orthorhombic Y₂NiPd (Pmn2₁); r2SCAN meta-GGA; energy above the convex hull 20 meV atom⁻¹; cohesive energy 4.88 eV atom⁻¹; total DOS at the Fermi energy 0.72 per eV per atom; unrenormalised electronic heat capacity coefficient 6.84 mJ/(mol K²); volumetric mass density 6.71 g/cc